| Crystal | Symmetry | Case | Theory | Seebeck coefficient at 900 K and a carrier concentration of 1e+18 cm⁻³ [μV K⁻¹] | Seebeck coefficient at 900 K and a carrier concentration of 1e+19 cm⁻³ [μV K⁻¹] | Seebeck coefficient at 900 K and a carrier concentration of 1e+20 cm⁻³ [μV K⁻¹] | Seebeck coefficient at 900 K and a carrier concentration of 1e+21 cm⁻³ [μV K⁻¹] |
|---|---|---|---|---|---|---|---|
| Ba2GeO4 | P21/c | holes | r²SCAN with spin–orbit coupling | 826 | 628 | 430 | 237 |
| O7 S1 Te2 | Pmn2_1, No. 31 | conduction-band electrons | r²SCAN with spin–orbit coupling | -764 | -566 | -369 | -177 |
| WO3 | Pbcn | holes | HSE06 with spin–orbit coupling | 871 | 673 | 474 | 277 |
| MoSb2O6 | P-1 | holes | HSE06 with spin–orbit coupling | 733 | 535 | 337 | 142 |